First-principles data

PaRb3S4 (Cmmm, no. 65) was studied in r²SCAN+rVV10, where its 4p orbital population per Rb atom (occupied states) equals 6.0, its centroid of the occupied Rb 4p PDOS (E_VBM = 0) equals -10.24 eV, its 6d orbital population per Pa atom (occupied states) equals 2.7, its 5f orbital population per Pa atom (occupied states) equals 1.7, its centroid of the occupied Pa 5f PDOS (E_VBM = 0) equals -0.99 eV and its 3p orbital population per S atom (occupied states) equals 4.8.